## rhombohedral Ir₉LaSr₂ [R-3m]
r2SCAN results
nearest neighbours (Ir–Ir): 2.58 Å
nearest neighbours (La–Ir): 3.12 Å
nearest neighbours (Sr–Ir): 3.17 Å

## triclinic C₁₁H₁₁NO₃ [P-1]
r2SCAN+rVV10 results
nearest neighbours (H–N): 1.04 Å
nearest neighbours (C–H): 1.08 Å
nearest neighbours (C–O): 1.20 Å
nearest neighbours (C–C): 1.34 Å
nearest neighbours (C–N): 1.36 Å

## monoclinic Na₂Cu(SO₄)₂·6H₂O [P2₁/c]
r2SCAN+U results
nearest neighbours (H–O): 0.97 Å
nearest neighbours (S–O): 1.47 Å
nearest neighbours (Cu–O): 1.95 Å
nearest neighbours (Na–O): 2.37 Å

## Na2RuNbO6 [P21/c]
r2SCAN results
nearest neighbours (Ru–O): 1.93 Å
nearest neighbours (Nb–O): 1.97 Å
nearest neighbours (Na–O): 2.39 Å

## orthorhombic Zn₃Rh₅ [Cmmm]
r2SCAN results
nearest neighbours (Rh–Zn): 2.56 Å
nearest neighbours (Rh–Rh): 2.60 Å

## orthorhombic Ag₃Ca₂F₇ [Cmc2₁]
r2SCAN results
nearest neighbours (Ca–F): 2.23 Å
nearest neighbours (Ag–F): 2.28 Å

## tetragonal Ir₃RuSc₄ [I4/mmm]
r2SCAN results
nearest neighbours (Sc–Ir): 2.77 Å
nearest neighbours (Sc–Ru): 2.77 Å

## orthorhombic UInCuTe₃ [Cmcm]
r2SCAN+rVV10 results
nearest neighbours (Cu–Te): 2.62 Å
nearest neighbours (U–Te): 3.03 Å
nearest neighbours (In–Te): 3.37 Å

## cubic Al₂Co₆Hf₃ [Im-3m]
r2SCAN results
nearest neighbours (Co–Al): 2.40 Å
nearest neighbours (Hf–Co): 2.63 Å

## tetragonal HgZr [P4/mmm]
r2SCAN results
nearest neighbours (Zr–Hg): 3.08 Å

## Na3LiFeH6 [R-3m]
r2SCAN results
nearest neighbours (Fe–H): 1.63 Å
nearest neighbours (Li–H): 1.98 Å
nearest neighbours (Na–H): 2.29 Å

## monoclinic Ga₄Ni₂Ca₃ [C2/m]
r2SCAN results
nearest neighbours (Ni–Ga): 2.41 Å
nearest neighbours (Ca–Ga): 3.05 Å

## monoclinic AgCeNaS₃ [P2₁/m]
r2SCAN results
nearest neighbours (Ag–S): 2.50 Å
nearest neighbours (Ce–S): 2.64 Å
nearest neighbours (Na–S): 2.82 Å

## monoclinic Al₂Si₂O₉H₄ [Cc]
r2SCAN+rVV10 results
nearest neighbours (H–O): 0.96 Å
nearest neighbours (Si–O): 1.61 Å
nearest neighbours (Al–O): 1.86 Å

## rhombohedral Sb₂TeI [R-3m]
r2SCAN+rVV10 results
nearest neighbours (Sb–Sb): 2.90 Å
nearest neighbours (Sb–Te): 2.97 Å
nearest neighbours (Sb–I): 3.20 Å

## hexagonal Ir₃ThB₂ [P6/mmm]
r2SCAN results
nearest neighbours (Ir–B): 2.26 Å
nearest neighbours (Th–B): 3.16 Å

## tetragonal Na₂CsPSe₄ [I-42m]
r2SCAN+rVV10 results
nearest neighbours (P–Se): 2.21 Å
nearest neighbours (Na–Se): 2.91 Å
nearest neighbours (Cs–Se): 3.62 Å

## monoclinic Sc₂SiC [C2/c]
r2SCAN results
nearest neighbours (Sc–C): 2.23 Å
nearest neighbours (Si–Si): 2.43 Å

## monoclinic C₄H₁₂CuN₂O₄ [P2₁/c]
r2SCAN+rVV10 results
nearest neighbours (N–H): 1.02 Å
nearest neighbours (H–C): 1.09 Å
nearest neighbours (C–O): 1.25 Å
nearest neighbours (N–Cu): 1.96 Å

## tetragonal Pb₂BaIF₅ [P4/nmm]
r2SCAN results
nearest neighbours (Pb–F): 2.29 Å
nearest neighbours (Ba–F): 2.78 Å
nearest neighbours (Pb–I): 3.61 Å

## tetragonal Ga₂PoS₄ [I4/m]
r2SCAN results
nearest neighbours (Ga–S): 2.30 Å
nearest neighbours (Po–S): 2.77 Å

## cubic InRuNbMg [F-43m]
r2SCAN results
nearest neighbours (Mg–In): 2.80 Å
nearest neighbours (Mg–Nb): 2.80 Å
nearest neighbours (Nb–Ru): 2.80 Å

## orthorhombic CoCs₂S₂ [Ibam]
r2SCAN+rVV10 results
nearest neighbours (Co–S): 2.33 Å
nearest neighbours (Cs–S): 3.45 Å

## tetragonal GaAuCu₂S₄ [I-42m]
r2SCAN results
nearest neighbours (Cu–S): 2.27 Å
nearest neighbours (Ga–S): 2.29 Å
nearest neighbours (Au–S): 2.44 Å

## tetragonal CuIr₄La₂Ge₃ [P-4m2]
r2SCAN results
nearest neighbours (Ir–Ge): 2.47 Å
nearest neighbours (Ir–Cu): 2.52 Å
nearest neighbours (La–Ir): 3.20 Å

## orthorhombic AlMoV₁₄ [Cmmm]
r2SCAN results
nearest neighbours (V–V): 2.49 Å
nearest neighbours (V–Mo): 2.59 Å
nearest neighbours (V–Al): 2.64 Å

## rhombohedral GaZnTlO₄ [R3m]
r2SCAN results
nearest neighbours (Ga–O): 1.93 Å
nearest neighbours (Zn–O): 1.97 Å
nearest neighbours (Tl–O): 2.26 Å

## rhombohedral NdCsS₂ [R-3m]
r2SCAN+rVV10 results
nearest neighbours (Nd–S): 2.87 Å
nearest neighbours (Cs–S): 3.49 Å

## orthorhombic Au₇Pd₂Mg₂ [Immm]
r2SCAN results
nearest neighbours (Pd–Au): 2.78 Å
nearest neighbours (Mg–Au): 2.81 Å

## AcScPd2Ga2 [P-3m1]
r2SCAN results
nearest neighbours (Pd–Ga): 2.59 Å
nearest neighbours (Sc–Ga): 2.92 Å
nearest neighbours (Ac–Pd): 3.42 Å

## BaCuP [P213]
r2SCAN results
nearest neighbours (Cu–P): 2.36 Å
nearest neighbours (Ba–P): 3.15 Å

## orthorhombic Au₃Sr [Pnma]
r2SCAN results
nearest neighbours (Au–Au): 2.74 Å
nearest neighbours (Sr–Au): 3.13 Å